Formula  Space group  System  Theory  Result
As4Ni4Zr3  I-42m  -  r²SCAN  cell volume per atom 17.4 Å3/atom
Au3Ge4La2Pd  P4mm  -  r²SCAN  EFG tensor eigenvalue V_zz for Pd -0.51 ×10²¹ V/m²; electric field gradient asymmetry η at the palladium nucleus 0.00; Pd NQCC (absolute value) 8.17 MHz; highest nuclear quadrupole resonance frequency of palladium 2.45 MHz
Hg4BeTe5  I-4  -  r2SCAN+rVV10  heat of formation -0.21 eV atom⁻¹
Na4B2O5  C2/c  -  r²SCAN  vibrational Helmholtz energy A_vib at 50 K 84 meV atom⁻¹; vibrational Helmholtz energy A_vib at 100 K 82 meV atom⁻¹; vibrational Helmholtz energy A_vib at 200 K 73 meV atom⁻¹; vibrational Helmholtz energy A_vib at 298 K 56 meV atom⁻¹; vibrational Helmholtz energy A_vib at 600 K -27 meV atom⁻¹; vibrational Helmholtz energy A_vib at 1000 K -190 meV atom⁻¹
IrRh4Sn3Sr2  P-4m2  -  r²SCAN  elastic constant C11 154 GPa; elastic constant C12 74.5 GPa; elastic constant C13 93.6 GPa; elastic constant C33 160 GPa; elastic constant C44 36.9 GPa; elastic constant C66 36.9 GPa
Pt2S3Tl  P-3m1  -  r²SCAN  calculated VBM–CBM gap 1.14 eV
KCuHfS3  Cmcm  holes  HSE06+SOC  thermoelectric power at 300 K and a carrier density of 1e+18 cm⁻³ 515 uV/K; thermoelectric power at 300 K and a carrier density of 1e+19 cm⁻³ 319 uV/K; thermoelectric power at 300 K and a carrier density of 1e+20 cm⁻³ 136 uV/K; thermoelectric power at 300 K and a carrier density of 1e+21 cm⁻³ 35 uV/K
Cl9HgMg2Rb3  P-3m1  -  r2SCAN+rVV10  energy above hull (E_hull) 24 meV atom⁻¹; cohesive energy 3.25 eV atom⁻¹; mass density 3.51 g/cm3; formation energy per atom including spin-orbit coupling -2.003 eV atom⁻¹